formula & symmetry & case & theory & remark & result \\
\hline
BaSrMgAsP & Cmc21, No. 36 & - & r²SCAN+rVV10 shifted to the HSE06 gap & - & calculated E_onset − E_g 0.15 eV; absorption threshold for vertical transitions at α = 10 μm⁻¹ 2.30 eV; direct optical absorption coefficient α at λ = 589 nm 3.3 per μm; maximum theoretical PV efficiency for a 0.5-micrometer-thick absorber (direct absorption only) 23.7 % \\
SrPtZnGa & R3m, No. 160 & - & r2SCAN meta-GGA & - & Sr 4d PDOS at E_F (states/eV/Sr atom) 0.43; Pt 5d PDOS at E_F (states/eV/Pt atom) 0.19; Zn 3d PDOS at E_F (states/eV/Zn atom) 0.009; Ga 4s PDOS at E_F (states/eV/Ga atom) 0.035; Ga 4p PDOS at E_F (states/eV/Ga atom) 0.50 \\
PbAs2O6 & P-31m, No. 162 & substitutional molybdenum impurity at the arsenic site, in the growth that favours it most & r²SCAN with HSE06 band edges & - & midgap formation energy 1.18 eV \\
ZrMoO5 & C2/c, No. 15 & n-type carriers & HSE06 + SOC & - & maximum PF/τ at 300 K 6.8 ×10¹⁰ W/(m K² s); maximum PF/τ at 600 K 18 ×10¹⁰ W/(m K² s); maximum PF/τ at 900 K 24 ×10¹⁰ W/(m K² s) \\
TbB4 & P4/mbm, No. 127 & - & r2SCAN meta-GGA & - & free-carrier plasma frequency 3.29 eV; v_F,rms 6.67 ×10⁵ m/s; bulk resistivity × electron mean free path 32.0 ×10⁻¹⁶ Ω m²; lowest plasma frequency ω_p 2.90 eV; maximum plasma energy ħω_p 3.96 eV; ρλ along the most favorable axis 22.1 ×10⁻¹⁶ Ω m² \\
Fr6I2Br3 & C2/m, No. 12 & - & r²SCAN+rVV10 & - & saturation magnetisation μ_0M_s 0.017 T; spin polarisation at the Fermi level 57 % \\
Ca3AgZn2 & P4/mmm, No. 123 & - & r2SCAN meta-GGA & metallic, and in good metals electrons carry most of the heat & B/G 1.90; longitudinal sound velocity v_L 4.00 km s⁻¹; transverse elastic wave velocity v_t 2.22 km s⁻¹; average acoustic velocity 2.48 km s⁻¹; Θ_D 253 K; glass limit of κ_lat 0.56 W m⁻¹ K⁻¹ \\
Ca6AsP2Br3 & C2/m, No. 12 & - & HSE06 hybrid DFT & - & calculated E_g 2.24 eV \\
CsGdO2 & R-3m, No. 166 & - & r²SCAN shifted to the HSE06 gap & - & absorption threshold for vertical transitions at α = 1 μm⁻¹ 4.14 eV; calculated E_onset − E_g 0.19 eV; absorption threshold for vertical transitions at α = 10 μm⁻¹ 5.77 eV; direct optical absorption coefficient α at λ = 589 nm 0.00 per μm; maximum theoretical PV efficiency for a 0.5-micrometer-thick absorber (direct absorption only) 0.0 % \\
CdBiAsO5 & P-1, No. 2 & - & HSE06 hybrid DFT & - & calculated minimum direct band gap 4.618 eV \\
ZnAlAsS & R3m, No. 160 & +3% biaxial strain in the (10-10) plane & r2SCAN meta-GGA & - & mean atomic volume 22.1 Å³/atom \\
Ta8SiC3 & P-3m1, No. 164 & - & SevenNet-l3i5 (machine-learned potential) & - & isotropic shear modulus μ (Hill approximation) 68.96 GPa; VRH Young's modulus 186.2 GPa; elastic stiffness coefficient c11 293.6 GPa; elastic stiffness coefficient c12 126.0 GPa; elastic stiffness coefficient c13 175.1 GPa; elastic stiffness coefficient c33 339.8 GPa \\